First-principles data

At the r2SCAN+DMFT at 600 K with no U on the anions level, Ir<sub>2</sub>CaO<sub>6</sub> (P-31m, No. 162) (remark: as a metal, which may be false) shows an optical spectral weight ratio SW_DMFT/SW_band (0.5 eV cutoff) of 104 %, a T<sub>vis</sub> of a 10 nm film from DMFT of 83 %, a solar absorptance α<sub>s</sub> of the smooth metallic surface (DMFT) of 70 %, a DMFT absorption coefficient at 633 nm of 6.0 per μm, a DMFT-calculated reflectivity R at λ = 633 nm of 8 % and a paramagnetic gap from the DMFT optics calculation of 0.0 eV.